Simulation summary

CuFeZrHf [F4̄3m] was studied in r2SCAN, where its E_form equals -0.09 eV atom⁻¹.

Within r2SCAN, Ba2ZnGa4Al3 [P-4m2] is found to have an energy below which phonons contribute half of the electrical resistivity at 77 K of 11 meV.

Within SG4, a sheet of Pb2GeBr6 [P-31m] (1 layer) is found to have a VBM depth below vacuum of 6.53 eV.

Within PBEsol, TiAlBiPbO₆ [P4₂/m] is found to have a volume per atom of 13.6 Å³ per atom.

Nb₂GaAlO₈ [Cm] was studied in PBEsol, where its volume per atom equals 12.1 Å³ per atom.

Au₂PbS₄ [I4₁/a] was studied in r2SCAN, where its in-plane electron effective mass m*ab equals 0.86 m0 and its c-axis electron effective mass equals 1.1 m0.

CuY₆Te₅ [C2/m] was studied in r2SCAN+rVV10, where its mean Bader charge on yttrium atoms equals 1.66 e, its mean Bader charge on copper atoms equals -2.54 e and its mean Bader charge on tellurium atoms equals -1.48 e.

AlNi₂Ca₂ [C2/c] was studied in r2SCAN, where its unscreened plasma energy of the conduction electrons equals 2.67 eV, its minimum Drude plasma frequency over polarization directions equals 1.92 eV, its energy of the lowest plasmon mode equals 11.86 eV, its plasmonic quality factor −ε1/ε2 at 633 nm equals 0.48, its percentage of solar radiation absorbed by an opaque slab equals 38 % and its fraction of daylight transmitted by a 10-nm-thick film equals 30 %.

BiB₄O₉H₃ [P1̄] was studied in r2SCAN+rVV10, where its B0 equals 44 GPa.

The (11-26) surface of BaCa6O(PO4)4 [R-3m] (ending in half a plane of O over Ca, O, half a plane of O and O, from the bulk band edges) was studied in HSE06, where its VBM depth below vacuum equals 6.99 eV.

Experimentally, MgB2 (P6/mmm) has a Debye temperature of 965 K (polycrystal, calorimetric). Within vdW-DF2, AlB2-type MgB₂ is found to have a P-wave velocity of 10.4 km/s, a vT of 6.41 km/s and a ΘD of 949 K.

Within HSE06, the neutral Te vacancy in GaInCuAgTe₄ [I4̄] is found to have a change in net spin moment caused by a single vacancy of 0.00 μ_B.

BaAu2P4 [Fddd] (at 300 K) was studied in r2SCAN, where its cutoff frequency for 50% of the phonon heat transport in 100 nm grains equals 110 cm-1 and its cutoff frequency for 90% of the phonon heat transport in 100 nm grains equals 230 cm-1.

TcK₂Br₄Cl₂ [C2/m] was studied in r2SCAN+rVV10, where its electron effective mass m* parallel to the reciprocal axis a* equals 2.2 m0, its c-axis electron effective mass equals 3.5 m0 and its me* along b equals 3.6 m0.

a Tl₃Hg(211) slab [Pm3̄m] was studied in r2SCAN (remark: perhaps lowered by a distortion), where its γ_surf equals 0.30 J/m^2.

Within PET-OMAD-S (machine-learned potential), a neutral Mg vacancy (next to 1 Au, 5 La, 4 Mg and 2 Ni) in Mg4La2NiAu [Amm2] (32-atom cell, from the pure elements) is found to have a defect formation enthalpy ΔHf of 1.00 eV.

CoNi3Si2 [Pmn21] was studied in r2SCAN (remark: the magnetic order is undecided), where its highest magnetic moment on any atom equals 0.42 μ_B, its magnetic polarization J equals 0.00 T, its absolute value of the spin polarization at EF equals 0.00 % and its FM stabilisation energy against the most favourable competing order equals -2 meV per magnetic atom.

GaAlCa₂O₅ [Cm] was studied in HSE06, where its computed VBM–CBM gap equals 4.67 eV.

Sn₄GaZnRh₆ [P6/mmm] was studied in PBEsol, where its min. optical phonon freq. at Γ (imag. as negative) equals -102.3 cm-1.

Within r2SCAN, Al₈Cu₄Eu [I4/mmm] is found to have an E_form of -0.32 eV atom⁻¹.

the orthorhombic AlInN₂(010) [wurtzite (10-10)]/α-BaCu₂Se₂(100) heterojunction was studied in r2SCAN+rVV10 with HSE06 band edges, where its valence-band edge of AlInN₂ above that of BaCu₂Se₂ equals -1.07 eV and its conduction-band edge of AlInN₂ above that of BaCu₂Se₂ equals -0.241 eV.

a Ga₂NiBa(101̄0) slab [R3̄m] (7.2 Å film) was studied in BEEF-vdW, where its WF equals 3.45 eV.

SnInPt₂ [P6̄m2] was studied in r2SCAN, where its elastic tensor component C11 equals 169 GPa, its elastic tensor component C12 equals 134 GPa, its elastic tensor component C13 equals 91.3 GPa, its elastic tensor component C33 equals 293 GPa and its elastic tensor component C44 equals 64.5 GPa.

Within r2SCAN, the neutral S vacancy in Cu₂Bi₂O₂SeS [P4mm] (S-rich) is found to have a defect formation enthalpy ΔHf of 2.66 eV.